Calculated properties

DFT-LDA gives TiF3 in Pm-3m, cubic (remark: doubtful: the cell isn't fully relaxed) a total magnetic moment of 0.95 μB per formula unit. optB88-vdW predicts that CuRhAg2 in P4mm, tetragonal has a total magnetic moment of 0.00 μB per formula unit. r2SCAN+D4 gives IrBr3 in R-3, rhombohedral a total magnetic moment of 0.00 μB per formula unit. DFT (PBE) gives Lu2Mn6Rh3C6 in P6/mmm a total magnetic moment of 0.00 μB per formula unit. DFT (r2SCAN) gives Rb2MnF4 in I4/mmm (remark: other calculations of this phase find no net moment) a total magnetic moment of 5.00 μB per formula unit. DFT (r2SCAN) gives V4SrO11 in R-3m, rhombohedral a total magnetic moment of 0.00 μB per formula unit. DFT (r2SCAN) gives Zr2O3Se in P-3m1, trigonal a total magnetic moment of 0.00 μB per formula unit. DFT (r2SCAN) predicts that Ga11Fe4Ge in P2/m, monoclinic has a total magnetic moment of 0.00 μB per formula unit.